Simulation summary

We ran r2SCAN with HSE06 band edges on interstitial H in BeSnP2 (I-42d) and found that its PL band width W(300 K) for hole capture by the -1 state is 0.27 eV.
We ran r2SCAN+rVV10 with HSE06 band edges on Sn_Bi in BiO(IO3) (Pca2_1) (remark: further charges may be stable) and found that its PL band width W(300 K) for hole capture by the -1 state is 0.61 eV.
When Na_As in Na3AsS3 (P2_13) is calculated with r2SCAN with HSE06 band edges, the PL band width W(300 K) for electron capture by the -1 state is 0.48 eV.
We ran r2SCAN with HSE06 band edges on Hf_i in Hf2ON2 (I4/mmm) (remark: further charges may be stable) and found that its PL band width W(300 K) for electron capture by the +3 state is 0.45 eV.
When Mg_La in La2Zr2O7 (C2/m) is calculated with r2SCAN with HSE06 band edges, the PL band width W(300 K) for electron capture by the 0 state is 0.72 eV.
When F_O in brannerite-type ZnV2O6 (crystallographic site 4i, (x, y, z) = (0.35, 0, 0.89)) is calculated with r2SCAN with HSE06 band edges, the PL band width W(300 K) for hole capture by the 0 state is 0.50 eV.
When V_K in KNaNdTaO5 (P4/nmm) is calculated with r2SCAN with HSE06 band edges (remark: further charges may be stable), the PL band width W(300 K) for electron capture by the 0 state is 0.81 eV.
When Si_V in BiMgVO5 (P2_1/c) is calculated with r2SCAN with HSE06 band edges (remark: further charges may be stable), the PL band width W(300 K) for electron capture by the 0 state is 0.70 eV.
We ran r2SCAN+rVV10 with HSE06 band edges on V_Se in Ge4TeSe3 (Pmn2_1) (Wyckoff position 2a (0, 0.76, 0.03)) (remark: further charges may be stable; By its imaginary polar vibration the perfect crystal would distort at 0 K, and these numbers are for the undistorted form) and found that its PL band width W(300 K) for electron capture by the +2 state is 0.23 eV.
When V_B in beta-CaB4O7 (4b position, fractional coordinates 0.25, 0.82, 0.02) is calculated with r2SCAN with HSE06 band edges (remark: further charges may be stable), the PL band width W(300 K) for electron capture by the -2 state is 0.91 eV.
We ran r2SCAN+rVV10 with HSE06 band edges on F on S's site in Rb2SrThS4 (P2/m) (site 2m at 0.26 0 0.7) (remark: further charges may be stable) and found that its PL band width W(300 K) for hole capture by the 0 state is 0.40 eV.
We ran r2SCAN with HSE06 band edges on B on Si's site in Al2SiO5 (Pnnm) and found that its PL band width W(300 K) for electron capture by the 0 state is 0.92 eV.
We ran r2SCAN with HSE06 band edges on Ce_Sr in Sr3InRhO6 (R-3c) (remark: further charges may be stable) and found that its PL band width W(300 K) for electron capture by the +2 state is 0.48 eV.
We ran HSE06 on Al on Si's site in β-Si3N4 (P63/m) (remark: further charges may be stable) and found that its PL band width W(300 K) for electron capture by the 0 state is 0.66 eV.
When S_P in AgP15 (P-1) (crystallographic site 2i, (x, y, z) = (0.37, 0.55, 0.63)) is calculated with r2SCAN+rVV10 with HSE06 band edges (remark: further charges may be stable), the PL band width W(300 K) for hole capture by the -1 state is 0.27 eV.
We ran r2SCAN with HSE06 band edges on Li_Ca in grossular (Ca3Al2Si3O12) (remark: further charges may be stable) and found that its PL band width W(300 K) for electron capture by the 0 state is 0.81 eV.
We ran r2SCAN with HSE06 band edges on In_Cd in Cu2CdSiSe4 (Pmn2_1) and found that its PL band width W(300 K) for hole capture by the 0 state is 0.33 eV.
When La_Sr in Sr2TiO(PO4)2 (Cc) (Wyckoff position 4a (0, 0.38, 0.5)) is calculated with r2SCAN with HSE06 band edges (remark: further charges may be stable), the PL band width W(300 K) for hole capture by the 0 state is 0.70 eV.
We ran r2SCAN+rVV10 with HSE06 band edges on Te_Zn in CdZnTe2 (Cm) (Wyckoff position 2a (0.49, 0, 0.49)) and found that its PL band width W(300 K) for hole capture by the -1 state is 0.43 eV.
We ran r2SCAN with HSE06 band edges on Cl_O in TiSn9O20 (C2/m) (crystallographic site 4i, (x, y, z) = (0.06, 0, 0.25)) (remark: further charges may be stable) and found that its PL band width W(300 K) for hole capture by the 0 state is 0.60 eV.
We ran r2SCAN with HSE06 band edges on O_F in PtF4 (Fdd2) (16b position, fractional coordinates 0.12, 0.09, 0.26) and found that its PL band width W(300 K) for hole capture by the -1 state is 0.29 eV.
We ran r2SCAN with HSE06 band edges on V_N in ZnGa3ON3 (P1) (Wyckoff position 1a (0.15, 0.33, 0.44)) (remark: further charges may be stable) and found that its PL band width W(300 K) for electron capture by the +3 state is 0.56 eV.
We ran r2SCAN with HSE06 band edges on Na vacancy in CsNaTiO3 (Cmcm) (remark: further charges may be stable) and found that its PL band width W(300 K) for electron capture by the 0 state is 0.78 eV.
We ran r2SCAN with HSE06 band edges on Li_Mg in clinoenstatite-type MgGeO3 (4e site (0, 0.73, 0.25)) (remark: further charges may be stable) and found that its PL band width W(300 K) for electron capture by the 0 state is 0.72 eV.
We ran r2SCAN with HSE06 band edges on Bi on W's site in Bi2W2O9 (Pbcn) and found that its PL band width W(300 K) for electron capture by the 0 state is 0.68 eV.
When V_B in Sr3SbBO3 (P6_3/mmc) is calculated with r2SCAN with HSE06 band edges, the PL band width W(300 K) for electron capture by the -2 state is 0.51 eV.
When Re_W in W2SeS3 (Pm) (1b position, fractional coordinates 0.49, 0.5, 1.0) is calculated with r2SCAN+rVV10 with HSE06 band edges, the PL band width W(300 K) for hole capture by the 0 state is 0.20 eV.
When La vacancy in orthorhombic LaInO3 (Pnma) is calculated with r2SCAN with HSE06 band edges (remark: further charges may be stable), the PL band width W(300 K) for electron capture by the -2 state is 0.58 eV.
We ran r2SCAN+rVV10 with HSE06 band edges on O_i in SrBi2O4 (C2/m) and found that its PL band width W(300 K) for hole capture by the -1 state is 0.57 eV.
When I_Te in InGa2Te3 (C2/m) (crystallographic site 4i, (x, y, z) = (0.47, 0, 0.68)) is calculated with r2SCAN+rVV10 with HSE06 band edges, the PL band width W(300 K) for hole capture by the -1 state is 0.29 eV.
We ran r2SCAN with HSE06 band edges on V_Na in Na6MgS4 (P6_3mc) (direct coordinates 0.47 0.53 0.33, Wyckoff symbol 6c) (remark: further charges may be stable) and found that its PL band width W(300 K) for electron capture by the 0 state is 0.55 eV.
We ran r2SCAN with HSE06 band edges on F_O in CuInW2O8 (C2/c) (8f site at (0.13, 0.32, 0.1)) and found that its PL band width W(300 K) for hole capture by the 0 state is 0.40 eV.